Computed values

[r2SCAN meta-GGA] trigonal Al1 In1 N1 Sb1 in P3m1, #156: cell volume (8 atoms) = 161.7 Å³
[rVV10] hexagonal C1 Cu1 N1 in P6mm, #183: cell volume = 46.81 Å³, number of formula units Z = 1
[r2SCAN meta-GGA] orthorhombic ZnTa2O6: cell volume (Z = 4) = 407.5 Å³
[DFT (PBEsol)] tetragonal Hf3 O8 Zr1 in P-42m, #111: cell volume (12 atoms) = 131.9 Å³, volume per atom = 10.99 Å³
[DFT (PBEsol)] orthorhombic Fe5 Ni6 Pd1 in Immm, #71: cell volume (Z = 2) = 267.2 Å³
[PET-OMat-S (machine-learned potential)] Ag2In2SSe3 in C2: cell volume = 447.3 Å³, number of formula units Z = 2
[r²SCAN+D3(BJ)] W in Pm-3n: cell volume (8 atoms) = 127.7 Å³, volume per atom = 15.97 Å³
[DFT (PBEsol)] cubic Au1 In2 Pd1 in Fm-3m, #225: cell volume (16 atoms) = 292.4 Å³